{"compound": "Ca2AgAl7", "space_group": "P4mm", "system": "neutral C interstitial, 40-atom cell, from the pure elements", "method": "r²SCAN+SOC", "remark": "doubtful: it includes the strain energy of another functional's geometry", "defect formation energy [eV]": 2.28}
{"compound": "Be_Ga or Be_In at the In0.25Ga0.75As/GaAs(001) interface", "system": "incorporated dose: 1.56x10^14 at/cm2", "method": "HSE06", "energy for Ga-site substitution in the GaAs interior with respect to the main interfacial site [eV]": 0.09, "relative energy when substituting for Ga in the first GaAs atomic layer (main interface site = 0) [eV]": 0.04, "energy change on moving the impurity from the main interface site to the Ga site in the second atomic layer of In0.25Ga0.75As [eV]": 0.00, "energy for Ga-site substitution in the In0.25Ga0.75As interior with respect to the main interfacial site [eV]": 0.00}
{"compound": "AgCd2AlTe4", "space_group": "I-42m, no. 121", "method": "the study of doping limits (r²SCAN+rVV10, against HSE06's band edges)", "depth of the n-type pinning level below the bottom of the conduction band [eV]": 0.665, "E_pin(p-type) − E_VBM [eV]": 0.37}
{"compound": "As14Au2Te19", "space_group": "P1, no. 1", "system": "near pair", "method": "LDA", "remark": "doubtful: it includes the strain energy of another functional's geometry", "pair binding energy (negative = bound) [eV]": -0.524}
{"compound": "(012) BaCdPo2 surface", "space_group": "Pnma, no. 62", "method": "r²SCAN+rVV10", "remark": "perhaps lowered by a distortion", "surface energy [J m-2]": 0.48}
{"compound": "Co3Sn(PO4)4", "space_group": "Pm, no. 6", "method": "r²SCAN+U", "m_e* [mₑ]": 26.00}
{"compound": "Ca2AlWO6", "space_group": "P2_1/c, no. 14", "method": "r²SCAN+U", "average QTAIM charge of Ca [e]": 1.60, "average QTAIM charge of Al [e]": 2.60, "average QTAIM charge of W [e]": 2.84, "average QTAIM charge of O [e]": -1.44}
{"compound": "BaCu2Se2", "space_group": "Pnma", "system": "Ni on Cu's site, site 4c at 0.08 0.25 0.46", "method": "r²SCAN with HSE06 band edges", "PL band width W(300 K) for hole capture by the -1 state [eV]": 0.23}